- AgAlSnTe₄ (I-4): DFT (PBEsol) hole mass (harmonic mean over directions) 0.175 m_e
- ordered CuIn₀.₅Al₀.₅S₀.₅Se₁.₅ (P1): DFT (PBEsol) hole mass (harmonic mean over directions) 0.288 m_e, shear modulus (Hill average) 26.78 GPa, Young's modulus (Hill average) 71.39 GPa, Poisson's ratio (Hill average) 0.333, longitudinal speed of sound in a polycrystal 4.566 km/s
- Na₅HBr₃F (Cm): DFT (PBEsol) (remark: doubtful) hole mass (harmonic mean over directions) 3.791 m_e
- Zr₂SnS₂Se₄ (P3m1): r2SCAN+D3(BJ)-ATM hole mass (harmonic mean over directions) 0.299 m_e
- ScAuO₂ (P6₃/mmc), +0.5% biaxial strain in the (0001) plane: LAK hole mass (harmonic mean over directions) 0.645 m_e
- Mg3Cd3S4Se2 (P3m1), -3% biaxial strain in the (0001) plane: DFT (r2SCAN) hole mass (harmonic mean over directions) 0.505 m_e, energy relative to the unstrained cell 14.03 meV/atom, mean in-plane stress, positive in tension -2.943 GPa
- RbAgHgSe2 (I-4m2): DFT (r2SCAN) (remark: doubtful) hole mass (harmonic mean over directions) 1.493 m_e
- Zr₃Pd₄Bi₂As₂ (I-42m): hybrid DFT (HSE06) hole mass (harmonic mean over directions) 0.373 m_e, energy of mixing from Zr3Pd4As4 and Zr3Pd4Bi4 in the I-42m structure 41.24 meV/atom